Simulation summary

Ru2CuAl (P4mm)
functional: r2SCAN+rVV10
ΔHf: -0.19 eV per atom

monoclinic B2S3 (P21/c)
functional: r2SCAN meta-GGA
ΔHf: -0.49 eV per atom
measured: formation enthalpy -252.3 kJ/mol (monoclinic, 298 K)

CoSi2 on GaP(001)
functional: r2SCAN meta-GGA
areal energy density of the interface: 1.20 J m⁻²

Li7O2 (Pmmn)
functional: r2SCAN meta-GGA
ΔHf: -1.27 eV per atom

orthorhombic MgCuP (Pnma)
functional: r2SCAN+SOC
valence-band spin-splitting energy: 0.00 meV
linear spin-splitting coefficient for holes: 0.00 eV Å
conduction-band spin splitting Δc: 0.00 meV
spin-splitting coefficient αCB: 0.00 eV Å

ZrNiSn half-Heusler, In atom occupying a Sn lattice site (In_Sn)
functional: HSE06 hybrid DFT
ε(0/-) − Ev: 0.03 eV
Ec − ε(0/-): 0.55 eV

orthorhombic SrCa4Rh2 (Ima2)
functional: r2SCAN meta-GGA
average partial charge on strontium by Bader partitioning: 1.00 e
average partial charge on calcium by Bader partitioning: 0.99 e
average partial charge on rhodium by Bader partitioning: -2.48 e

triclinic KAg2SbS3 (P-1)
functional: HSE06 hybrid DFT
theoretical smallest direct band-gap energy Eg,dir: 2.61 eV
bandgap calculated with spin–orbit coupling (SOC): 2.57 eV
theoretical minimum direct band gap with spin-orbit coupling: 2.59 eV

tetragonal NbPt12Sn3 (P4/mmm)
functional: r2SCAN meta-GGA
unscreened Drude plasma frequency ħω_p: 2.19 eV
unscreened plasma energy (minimum over polarisation directions): 1.69 eV
lowest plasmon excitation energy: 22.78 eV
absorptance averaged over the solar spectrum in the opaque limit: 43 %
visible transmittance T_vis at a film thickness of 10 nm: 11 %
spectral width of the hyperbolic regime: 0.00 eV

Tl3VSe4 (I-43m), +3% biaxial strain in the (111) plane
functional: DFT (PBEsol)
V/N: 28.7 Å³ per atom

monoclinic SrY2Si3O10 (P21/m), neutral missing O atom (v_O), oxygen-rich environment, lattice site 4f at (x, y, z) = (0.45, 0.14, 0.18)
functional: r2SCAN meta-GGA
formation energy of the unrelaxed defect: 6.67 eV
Δμ_tot: 0.0 Bohr magnetons

orthorhombic Mg5CuAg6 (Immm)
functional: r2SCAN meta-GGA
free-carrier plasma frequency: 7.31 eV
rms electron group velocity at EF: 11.4 ×10⁵ m/s
λ × ρ0: 11.0 ×10⁻¹⁶ Ω m²
lowest plasma frequency ωp: 6.85 eV
largest principal plasma frequency: 7.74 eV
resistivity–mean free path product along the best axis: 9.89 ×10⁻¹⁶ Ω m²

orthorhombic Ir6Al5Si (Cmmm)
functional: HSEsol
theoretical band gap Eg: 0.00 eV

hexagonal CdS (P63mc)
functional: r2SCAN+SOC
σ/τ (undoped, 900 K): 0.00035 ×10¹⁸ per Ω m s

orthorhombic RbTlCu2Br4 (I222)
functional: r2SCAN+rVV10
energy above hull (E_hull): 50 meV/atom
crystal binding energy relative to isolated atoms: 3.04 eV per atom
ρ_calc: 5.07 g cm⁻³
formation energy per atom including spin-orbit coupling: -0.843 eV per atom

A-type Ce2O3
functional: r2SCAN+U
cv at 298 K: 0.328 J g⁻¹ K⁻¹

tetragonal LaScZn2 (110) (P4/mmm), 9.7 Å thick film
functional: AM05
remark: doubtful: it includes the strain energy of another functional's geometry
E_surf: 1.26 J m⁻²

monoclinic Y4BiTe3 (P2/c)
functional: EV93
DOS within ~0.4 eV of EF: 0.529 states/eV per atom

monoclinic Li3NpBr8 (C2/m)
functional: r2SCAN+rVV10
electron effective mass along b: 2.8 m0
effective electron mass at 4° to the a direction: 13 m0

hexagonal PtO2 (P63mc)
functional: r2SCAN and r2SCAN+rVV10
remark: signs depend on the cell's orientation
ionic part of the EO coefficient r33: -0.05 pm/V
ionic part of the EO coefficient r51: 0.03 pm/V
ionic part of the EO coefficient r13: 0.00 pm/V

cubic La4AuGa12 (Im-3m)
functional: r2SCAN meta-GGA
Ga 4s orbital occupancy per atom: 1.1
EF-referenced center of mass of the occupied Ga 4s partial DOS: -5.95 eV
Ga 4p orbital occupancy per atom: 1.9
EF-referenced center of mass of the occupied Ga 4p partial DOS: -2.99 eV

MnNi5Rh4 (C2/m)
functional: r2SCAN+SOC
magnetocrystalline anisotropy coefficient: 1.40 MJ/m³
MAE: 0.18 meV per magnetic atom
magnetic anisotropy field HK: 3.5 T
dimensionless magnetic hardness (κ): 1.31
upper limit of the energy product: 204 kJ/m³
spin contribution to the magnetization: 1.01 T

triclinic Hg7InS6Cl5 (P-1)
functional: optB88-vdW
lattice parameter along the a axis: 7.523 Å
lattice parameter b: 10.530 Å
length of lattice vector c: 13.915 Å
unit cell angle ∠(b, c): 109.09 degrees
angle β between lattice vectors a and c: 105.38 degrees
unit cell angle ∠(a, b): 93.31 degrees

trigonal HfTi3Sn2C2 (P3m1)
functional: r2SCAN meta-GGA
volume-normalised absorption cross-section of a small spherical particle in water over 400–700 nm: 13 μm²/μm³
volume-normalised absorption cross-section of a small spherical particle in water over 700–1350 nm: 6.7 μm²/μm³